DFT results

Ba2LaAg5O6 [C2/m]
functional: DFT-r2SCAN
energy above the convex hull: 91 meV/atom
E_coh: 4.33 eV per atom
mass per unit volume: 7.30 g/cc

Cs4Hg3Cl10 [I4/mmm]
functional: r2SCAN+rVV10
energy above the convex hull: 1 meV/atom
E_coh: 2.69 eV per atom
mass per unit volume: 4.67 g/cc
formation enthalpy with spin-orbit coupling: -1.596 eV per atom

Rb3Li(SeO3)2 [P-3m1]
functional: DFT-r2SCAN
energy above the convex hull: 55 meV/atom
E_coh: 3.71 eV per atom
mass per unit volume: 3.86 g/cc

Cs2NaZrBr6 [Fm-3m]
functional: r2SCAN+rVV10
energy above the convex hull: 31 meV/atom
E_coh: 3.59 eV per atom
mass per unit volume: 4.21 g/cc

CrGeMoO6 [P42nm]
functional: r2SCAN+U
energy above the convex hull: 3 meV/atom
mass per unit volume: 5.76 g/cc

Cu2CoO4 [Fd-3m]
functional: r2SCAN+U
remark: One compound that might be among its lowest competing phases, Cu5Co19O32 (structure by analogy, space group R3m, with 56 atoms in its primitive cell), went uncalculated, so the energy above the hull may be too low
energy above the convex hull: 19 meV/atom

Ba4Ti2IrO10 [Cmce]
functional: DFT-r2SCAN
energy above the convex hull: 0.0 meV/atom
E_coh: 6.03 eV per atom
mass per unit volume: 6.53 g/cc
formation enthalpy with spin-orbit coupling: -2.918 eV per atom

HgCdS2 [Pna21]
functional: r2SCAN+rVV10
energy above the convex hull: 25 meV/atom
E_coh: 2.54 eV per atom
mass per unit volume: 6.18 g/cc
formation enthalpy with spin-orbit coupling: -0.493 eV per atom